DFT results

Calculations on the (010) surface of CaYO4 [No. 8] (t_film = 3.7 Å) with GGA-PBEsol yield an electron work function of 4.84 eV.
With r²SCAN, we obtain for the (131) surface of TiWRe [No. 63] an electron work function of 4.77 eV.